Calculated properties

When the oxygen vacancy in bridgmanite (magnesium metasilicate) (Pnma, No. 62) (position 8d, fractional coordinates 0.2, 0.55, 0.7, growth limit with the lowest E_form for this defect) is calculated with r²SCAN with HSE06 band edges, the ΔEf(q = +2) with the Fermi energy at the VBM is -5.98 eV, the ΔEf(q = +1) with the Fermi energy at the VBM is -1.94 eV, the ΔEf(q = 0) with the Fermi energy at the VBM is 2.38 eV, the ΔEf(q = -1) with the Fermi energy at the VBM is 9.14 eV and the ΔEf(q = -2) with the Fermi energy at the VBM is 16.30 eV.